Computed values

Calculations on Sb(N3)3 (antimony(III) azide) [P-1, #2] with r2SCAN+rVV10 shifted to the HSE06 gap yield a lowest photon energy with direct absorption coefficient α_dir ≥ 1 μm⁻¹ of 3.93 eV, a calculated absorption onset energy minus bandgap of 0.65 eV, a lowest photon energy with direct absorption coefficient α_dir ≥ 10 μm⁻¹ of 4.21 eV, an α at 589 nm (direct transitions only) of 0.00 per μm and a photovoltaic efficiency limit of a 0.5 μm film from direct optical transitions of 0.6 %.